Computed values

[optB88-vdW] B2 RuAl [Pm-3m], Mo dopant on a Ru site (Mo_Ru), sublattice concentration 1/16: density of states within about 0.4 eV of the Fermi energy = 0.645 states/eV per atom
[GGA-PBEsol] rhombohedral MgV2O4 [R3m], neutral Mg vacancy (Vac_Mg) (6-fold site), 28 atoms per supercell: density of states within about 0.4 eV of the Fermi energy = 0.583 states/eV per atom, spin polarization ratio near the Fermi energy = 79.66 %, net μ_spin per cell = 14 Bohr magnetons, max. atomic spin moment ms = 1.513 Bohr magnetons
[r²SCAN+rVV10] Au5Sn [R32], Nb substituting for Au (next to 10 Au and 2 Sn), 1 in 20: density of states within about 0.4 eV of the Fermi energy = 0.357 states/eV per atom
[r²SCAN+rVV10] rhombohedral Ba4N2F [R-3m], C dopant on a N site (C_N), sublattice concentration 1/8: density of states within about 0.4 eV of the Fermi energy = 0.249 states/eV per atom
[MGGAC] Zr2TiCN2 [P3m1], Mo substituting for Zr (next to 3 C and 3 N), 12.5% Mo: density of states within about 0.4 eV of the Fermi energy = 0.306 states/eV per atom
[HSE] orthorhombic Sr3CaFe4O12 [Amm2], K dopant on a Sr site (K_Sr) (site 3 of 3), sublattice concentration 1/6: density of states within about 0.4 eV of the Fermi energy = 0.070 states/eV per atom, spin polarization ratio near the Fermi energy = 93.36 %, max. atomic spin moment ms = 3.543 Bohr magnetons
[DFT-LDA] monoclinic Ga4AlP2Bi3 [Cm]: density of states within about 0.4 eV of the Fermi energy = 0.073 states/eV per atom
[optB86b-vdW] Pb4ZnCuO6 [C2/m]: density of states within about 0.4 eV of the Fermi energy = 0.158 states/eV per atom, spin polarization ratio near the Fermi energy = -0.74 %, max. atomic spin moment ms = 0.437 Bohr magnetons
[r²SCAN+SOC] cubic Zr6PdIn [Pm-3], neutral Pd vacancy (V_Pd), 32 atoms per supercell: density of states within about 0.4 eV of the Fermi energy = 1.035 states/eV per atom
[HSE] rhombohedral Ca4Cu3Ag3Ga2 [R-3m], superlattice with 1/1 periodicity: density of states within about 0.4 eV of the Fermi energy = 0.407 states/eV per atom
[HSEsol] orthorhombic MoPd2Ir [Cmcm]: density of states within about 0.4 eV of the Fermi energy = 0.524 states/eV per atom, shear modulus (VRH average) = 99.86 GPa, modulus of elasticity (Hill average) = 268.7 GPa, frequency of the highest optical mode at Γ in the computed cell = 245.7 cm^-1, Poisson's ratio (Hill) = 0.345, polycrystalline longitudinal elastic wave velocity vl = 5.373 km/s
[SCAN] tetragonal CuTlSeS [P-4]: density of states within about 0.4 eV of the Fermi energy = 0.171 states/eV per atom
[r²SCAN] Mg2Ti3AlS8 [R-3m], neutral S vacancy (next to 1 Al, 1 Mg and 2 Ti), 28-atom cell: density of states within about 0.4 eV of the Fermi energy = 0.326 states/eV per atom, spin polarization ratio near the Fermi energy = 78.54 %, net μ_spin per cell = 7.992 Bohr magnetons, max. atomic spin moment ms = 1.100 Bohr magnetons
[LDA (VWN)] monoclinic VAu5 [P2/m]: density of states within about 0.4 eV of the Fermi energy = 0.752 states/eV per atom, max. atomic spin moment ms = 2.245 Bohr magnetons
[vdW-DF] tetragonal Sc3Ti3Ru2Al4 [I4/mmm], +6.75% [100]/[001] shear strain: density of states within about 0.4 eV of the Fermi energy = 0.847 states/eV per atom, elastic strain energy = 17.14 meV/atom, tangential stress = 4.748 GPa
[GGA-PBEsol] Ag2SbTe2Se [Cmc21]: density of states within about 0.4 eV of the Fermi energy = 0.599 states/eV per atom